{"compound": "tetragonal Rb2KInF6", "method": "r²SCAN", "ab-plane effective electron mass [m_e]": 0.58, "electron effective mass along the c axis [m_e]": 0.59}
{"compound": "double perovskite strontium copper tungstate", "method": "r²SCAN", "ab-plane effective electron mass [m_e]": 1.6}
{"compound": "Li4Y3UTe8", "space_group": "#166", "method": "r2SCAN+rVV10", "ab-plane effective electron mass [m_e]": 0.39, "electron effective mass along the c axis [m_e]": 0.53}
{"compound": "CsBeMnS3", "space_group": "Cmcm", "method": "r²SCAN", "electron effective mass along the a axis [m_e]": 0.54, "effective electron mass in the b direction [m_e]": 16, "electron effective mass along the c axis [m_e]": 33}